Computed values

compound & symmetry & case & functional & remark & calculated band gap E$_{g}$ [eV] & experimental value \\
\hline
tetragonal HfO$_{4}$Sn & I4$_{1}$md & - & DFT (PBE) & - & 2.12 & - \\
Hf$_{2}$SSe$_{7}$Sn$_{2}$ & - & two-dimensional (2D) nanosheet & r2SCAN meta-GGA & - & 0.00 & - \\
orthorhombic ClSeY & Pmmn & - & an optimally tuned hybrid with spin-orbit coupling & - & 3.99 & - \\
KTaO3 & Pm-3m & -2.4% biaxial strain in the (001) plane & DFT (PBEsol) & - & 2.13 & KTaO3 (Pm-3m): band gap = 3.5 eV (n-type) \\
monoclinic sodium cuprate(III) & C2/m & - & r2SCANh & - & 1.96 & - \\
KSbO3 & Fd-3m & - & GW (G₀W₀@HSE06) & - & 4.49 & - \\
MnCoDy2O6 & P2_1/m, #11 & - & r2SCAN meta-GGA & 4f levels left out & 0.18 & - \\
Zn2GaSbO6 & R3 & - & HSE06 hybrid DFT & - & 3.49 & - \\
tetragonal GeSi$_{4}$Sn & I$\bar{4}$m2 & +4.5% biaxial (001) strain at constant perpendicular cell length & HSE06 hybrid DFT & - & 0.69 & - \\
rhombohedral holmium(III) oxide & R$\bar{3}$c & - & HSE06 hybrid DFT & 4f levels left out & 5.96 & Ho2O3 (Ia-3): band gap = 5.3 eV \\
rhombohedral N$_{2}$S$_{3}$Sn$_{2}$Th$_{2}$ & R$\bar{3}$m & - & HSE06 hybrid DFT & - & 1.24 & - \\
SiP2H2 & Fdd2 & - & HSE06 hybrid DFT & - & 2.36 & - \\
cubic Co$_{2}$FeTi & Pm$\bar{3}$m & - & r2SCAN meta-GGA & - & 0.00 & - \\
monoclinic Ga$_{3}$SbTe$_{3}$ & Cm & - & HSE06 hybrid DFT & - & 0.72 & - \\
triclinic I$_{2}$Tl & P$\bar{1}$ & - & HSE06 hybrid DFT & - & 1.52 & - \\
tetragonal Bi$_{2}$LaPd$_{2}$ & P4/nmm & - & r2SCAN meta-GGA & - & 0.00 & - \\